Computed values

Compound; Symmetry; Method; Result
La4IrPt3; Pmm2, #25; DFT (r2SCAN); calculated band-gap energy 0.00 eV
SrGa2P2; R-3m, #166; DFT (r2SCAN); calculated smallest valence-to-conduction band separation at the same k-point 0.69 eV
Rh6Al2B; Fm-3m, #225; DFT (r2SCAN); "stiffness coefficient c11 341 GPa; stiffness coefficient c12 184 GPa; stiffness coefficient c44 122 GPa"
cadmium germanium nitride; I-4m2, #119; TM; average volume per atom 20.3 Å3/atom